Simulation summary

PET-OMAD-S (machine-learned potential) predicts that CsCl-type MgSc has a volume of the conventional unit cell (Z = 1) of 45.20 Å³.
PET-OMAD-S (machine-learned potential) gives cubic BaCl2 (Fm-3m) a unit cell volume of 380.5 Å³, a number of formula units Z of 4 and a volume per atom of 31.71 Å³.
MACE-MPA-0 (machine-learned potential) predicts that ZnSe (R3m, No. 160) has a unit cell volume (hexagonal axes, 36 atoms) of 855.6 Å³.
HSEsol predicts that NaBaAs (P63/mmc, No. 194) has a unit-cell volume (Z = 2) of 175.9 Å³.